{"formula": "Y2Rh5Zn2Sn", "sg": "P4/mbm, #127", "xc": "r2SCAN meta-GGA", "resistivity times mean free path along worst axis [×10⁻¹⁶ Ω m²]": 25.3}
{"formula": "NiMnSbO6", "sg": "P-31c", "xc": "r²SCAN+U", "resistivity times mean free path along worst axis [×10⁻¹⁶ Ω m²]": 43.3, "spin polarisation of current [%]": 100}
{"formula": "La2Pd4CuSn3", "sg": "P-4m2, #115", "xc": "r2SCAN meta-GGA", "resistivity times mean free path along worst axis [×10⁻¹⁶ Ω m²]": 23.9}
{"formula": "SrY3V4O16", "sg": "P-4m2, #115", "xc": "r2SCAN meta-GGA", "resistivity times mean free path along worst axis [×10⁻¹⁶ Ω m²]": 108, "spin polarisation of current [%]": -100}
{"formula": "Ca2Pd2Hg", "sg": "Immm, #71", "xc": "r2SCAN meta-GGA", "resistivity times mean free path along worst axis [×10⁻¹⁶ Ω m²]": 19.7}
{"formula": "Sr3Cu2Ga4", "sg": "C2/m, #12", "xc": "r2SCAN meta-GGA", "resistivity times mean free path along worst axis [×10⁻¹⁶ Ω m²]": 46.7}
{"formula": "Zr4Rh3Cu", "sg": "Pmmm, #47", "xc": "r2SCAN meta-GGA", "resistivity times mean free path along worst axis [×10⁻¹⁶ Ω m²]": 14.0}
{"formula": "Ti2N2S", "sg": "P63/mmc", "xc": "r2SCAN meta-GGA", "resistivity times mean free path along worst axis [×10⁻¹⁶ Ω m²]": 546}